First-principles data

BaTb2NiO5 (Immm, orthorhombic); r2SCAN+U; conventional cell volume (Z = 2): 248.8 Å³; volume per atom: 13.82 Å³
BaAuSb (P6_3/mmc, hexagonal); r2SCAN meta-GGA; conventional cell volume (Z = 2): 188.0 Å³